{"compound": "WMoSSe₃", "space_group": "P3m1", "method": "GFN1-xTB (tight binding)", "volume of the conventional unit cell [Å³]": 112.5, "number of formula units Z": 1}
{"compound": "ordered Mg₀.₅Cd₀.₅S", "space_group": "Pna2₁", "method": "hybrid DFT (HSE06)", "volume of the unit cell [Å³]": 384.6, "number of atoms in the cell": 16}
{"compound": "TiW", "space_group": "Imma", "method": "LAK", "volume of the conventional unit cell (8 atoms) [Å³]": 134.0, "volume per atom [Å³]": 16.76}
{"compound": "ordered In₀.₈Al₀.₂P", "space_group": "I4̄m2", "method": "GFN1-xTB (tight binding)", "unit cell volume [Å³]": 507.6, "number of atoms in the cell": 20, "volume per atom [Å³]": 25.38}
{"compound": "V4Au2CN", "space_group": "P-3m1", "method": "r²SCAN+SOC", "conventional cell volume [Å³]": 97.74, "number of formula units Z": 1, "volume per atom [Å³]": 12.22}
{"compound": "W₂O₃", "space_group": "P6₃/mmc", "method": "rVV10", "volume of the conventional unit cell (Z = 2) [Å³]": 116.9, "volume per atom [Å³]": 11.69}
{"compound": "SrAlO₃", "space_group": "Pm3̄m", "method": "DFT-PBEsol", "volume of the conventional unit cell (Z = 1) [Å³]": 54.37}
{"compound": "Cs₂MnS₂", "space_group": "Ibam", "method": "DFT (r2SCAN)", "volume of the unit cell [Å³]": 658.2, "number of formula units Z": 4}